Simulation summary

According to r²SCAN+rVV10, SrGaAlTe₄ in P4/nbm (T = 300 K) has a lattice component of thermal conductivity (κ_l) of 1.8 W m⁻¹ K⁻¹, a κ_L (isotopically pure) of 1.9 W m⁻¹ K⁻¹, a lattice thermal conductivity κ_L for 100 nm grains of 1.3 W m⁻¹ K⁻¹, a lattice thermal diffusivity α_L of 1.5 mm²/s, a C_V of 1.21 MJ/(m³ K) and a heat-capacity-weighted phonon–phonon linewidth in per cent of frequency of 1.3. At the r2SCAN level, SrCa₂Cu₆ in P6/mmm shows a free-carrier plasma energy without interband screening of 5.55 eV, a minimum principal-axis bare plasma energy ħω_p,min of 4.67 eV, a lowest plasmon energy ħω_pl of 7.32 eV, a plasmonic quality factor −ε_1/ε_2 at 633 nm of 0.60, a solar energy absorption of an opaque layer of 36 % and a visible light transmittance of a 10 nm film of 39 %. According to r²SCAN+rVV10, Ga₁₅MoSe₄₀ in P1 (remark: the magnetic order is undecided) has a total magnetic moment per atom of 0.02 μ_B/atom. At the r2SCAN level, the (100) surface of Gd3Co2Ge4 in C2/m (ending in Ge over Gd) shows a WF of 3.44 eV. According to r2SCAN, Ca3PdP2 in Pnma has an energy above the convex hull of 11 meV atom⁻¹, a cohesion energy of 4.05 eV per atom and a calculated density of 3.53 g cm⁻³. At the r2SCAN level, Ag5AuZn4 in C2/m shows an intraband plasma frequency of 6.03 eV, an RMS Fermi velocity of 9.80 ×10⁵ m/s, a resistivity–mean free path product (ρλ) of 14.0 ×10⁻¹⁶ Ω m², an ω_p,min of 5.70 eV, a largest principal value of ω_p of 6.33 eV and a resistivity scaling figure of merit ρλ for the best axis of 12.0 ×10⁻¹⁶ Ω m². At the r2SCAN level, palmierite-type Ba₃V₂O₈ (011̄2) (terminated by O over Ba) shows an E_surf of 0.72 J m-2. According to TASK, RhPd12Ag3 in P4/mmm (remark: doubtful: the run may have ended in a false, metastable or unconverged electronic or spin state) has a mean density of states in a window of roughly ±0.4 eV centred on E_F of 1.180 states/eV per atom, a near-E_F spin polarization of -1.12 % and a largest local magnetic moment (spin contribution) of 0.042 μ_B.